CoNi6Pd in P4/mmm by r²SCAN -> μ_0M_s 0.88 T
trigonal Fe2O3 in #164 by r2SCAN+U -> μ_0M_s 0.79 T, energy of the lowest non-ferromagnetic order relative to the ferromagnetic state -201 meV per magnetic atom [experiment: Fe2O3 (γ, spinel, Fd-3m): saturation magnetisation 0.52 T (293 K)]